Zr3RuZn2 (P-3m1) by DFT-r2SCAN → interband ε2 at 3 eV 16, interband ε2 at 5 eV 7.6
luzonite-type InGa3N4 by DFT-r2SCAN (remark: signs depend on the cell's orientation) → electro-optic coefficient r41 0.81 pm/V
Na2InBiCl6 (R3, #146) by DD-RSH-CAM → computed energy band gap 4.84 eV
KNaMoBr6 (P-31c, #163) by r2SCAN+U+rVV10 → Curie temperature 11 K, MFA critical temperature Tc 14 K, TCW 14 K, magnon bandwidth W 4.8 meV, stiffness constant D in the magnon dispersion E = Dq² 32 meV Å², exchange constant A 0.09 pJ/m
Mg4TeSe2S (P-4m2, #115), P_Se by the study of a defect (r2SCAN+rVV10, along one configuration coordinate) → full width at half maximum of the defect emission at room temperature 0.42 eV, total Huang-Rhys (HR) factor of the defect centre 16.3
Ni3In2Te2 (R-3m, #166) by DFT-r2SCAN → magnetisation μ0M 0.029 T, spin polarization at the Fermi level -8 %
NiV3S6 (P-1) by DFT-r2SCAN → average atomic basin volume of nickel from Bader analysis 10.1 Å3, average atomic basin volume of vanadium from Bader analysis 9.1 Å3, average atomic basin volume of sulfur from Bader analysis 21.6 Å3
scheelite-type barium tungsten oxide, Cl_O by DFT-HSE06 → (0/+1) defect level above the top of the valence band 3.90 eV, (0/+1) defect level below the bottom of the conduction band 2.42 eV, (-1/0) defect level above the top of the valence band 5.37 eV, (-1/0) defect level below the bottom of the conduction band 0.95 eV
Pt3CuAl2 (P4/mmm, #123) by DFT-r2SCAN → density of states at the Fermi energy including spin-orbit interaction 0.28 per eV per atom, atomization energy per atom with SOC 5.21 eV atom⁻¹
RbKMn2Br6 (C2/c, #15) by r2SCAN+U+rVV10 shifted to the HSE06 gap → principal refractive index at 589 nm (axis inclined 13° to c) 1.73, real part of the refractive index for E ∥ b at 589 nm 1.74, refractive index n at 28° from [100] (λ = 589 nm) 1.75
Mg2AsN3 (Cmc21), interstitial As by DFT-HSE06 (remark: further charges may be stable) → (+1/+3) defect level above the top of the valence band 1.63 eV, (+1/+3) defect level below the bottom of the conduction band 2.47 eV, (-1/+1) defect level above the top of the valence band 2.65 eV, (-1/+1) defect level below the bottom of the conduction band 1.45 eV
InTe2Se (P21/m, #11), holes by r2SCAN + spin-orbit coupling (remark: The undoped crystal's own electrons and holes change the coefficient by 10 μV/K or more up to 10²¹ per cm³ at 300 K, up to 10²¹ at 600 K and up to 10²¹ at 900 K, and the second set's often at heavier doping and lower temperature too. Those values, of which some even have their sign reversed, hang on the overlap, and on giving electrons and holes the same relaxation time. r2SCAN can close a real gap) → absolute Seebeck coefficient S(T = 900 K) at doping level N = 1e+20 cm⁻³ -1 μV K⁻¹, absolute Seebeck coefficient S(T = 900 K) at doping level N = 1e+21 cm⁻³ -4 μV K⁻¹